Ir1 W3 (Pm-3n, no. 223) / DFT (LDA) / heat of formation: 0.0 eV atom⁻¹
Cs1 Mo2 O8 Sc1 (P-3m1, no. 164) / GAM / heat of formation: -2.2 eV atom⁻¹
cubic vacancy-ordered double perovskite Rb2TeI6 / DFT-r2SCAN / heat of formation: -0.9 eV atom⁻¹
H4 Ni1 Sr2 (Pmmn, no. 59) / DFT-r2SCAN / heat of formation: -0.5 eV atom⁻¹